1. double perovskite Sr2YOsO6: DFT (r2SCAN) volume of the conventional unit cell (Z = 2) 275.6 Å³